Simulation summary

When Ti2WC2 in P4/mbm, tetragonal is calculated with DFT (r2SCAN), the volume of the conventional unit cell (10 atoms) is 105.6 Å³ and the volume per atom is 10.56 Å³.

When B2 YRh in Pm-3m is calculated with B3LYP, the volume of the unit cell is 41.16 Å³ and the number of atoms in the cell is 2.

We ran DFT (PBE) on TaNbO5 in Pmn21, orthorhombic and found that its cell volume is 199.1 Å³, its number of atoms in the cell is 14 and its volume per atom is 14.22 Å³.

When LaZrBi in P4/nmm, tetragonal is calculated with DFT (r2SCAN), the cell volume is 177.4 Å³ and the number of formula units Z is 2.

We ran DFT (PBEsol) on InSbTe4 in C2/m, monoclinic and found that its cell volume (12 atoms) is 360.6 Å³.

When Sb3GaP4 in Pm, monoclinic is calculated with DFT (r2SCAN), the volume of the conventional unit cell (Z = 1) is 210.4 Å³.

We ran DFT (r2SCAN) on LaNiCu in P-6m2, hexagonal and found that its unit cell volume is 59.49 Å³ and its number of formula units Z is 1.

When Cu3As in Pm-3m, cubic is calculated with DFT (r2SCAN), the unit cell volume is 50.92 Å³ and the number of formula units Z is 1.

When Y2Ni2Sn in Cmmm is calculated with DFT (r2SCAN), the volume of the conventional unit cell (Z = 2) is 202.1 Å³ and the volume per atom is 20.21 Å³.

When Sc2ZrN3 in P-3m1 is calculated with DFT (r2SCAN), the unit-cell volume is 69.54 Å³ and the number of formula units Z is 1.

When hcp Cd is calculated with vdW-DF3-opt2, the unit-cell volume is 43.56 Å³ and the number of atoms in the cell is 2.

When SiS2 in Pa-3, cubic is calculated with rev-vdW-DF2, the cell volume V is 189.4 Å³, the number of formula units Z is 4 and the volume per atom is 15.78 Å³.

We ran DFT (LDA) on HgZn3S2Se2 in Cmm2, orthorhombic and found that its unit cell volume is 345.4 Å³, its number of atoms in the cell is 16 and its volume per atom is 21.59 Å³.

When CrFeCoGe in I-4m2 is calculated with DFT (r2SCAN), the conventional cell volume (8 atoms) is 94.32 Å³.

We ran GFN1-xTB (tight binding) on Pb3CdSeTe3 in Cm and found that its cell volume V (16 atoms) is 458.7 Å³.

We ran r2SCAN+U on CrTiSbO6 in P42nm, tetragonal and found that its unit-cell volume is 192.8 Å³, its number of formula units Z is 2 and its volume per atom is 10.71 Å³.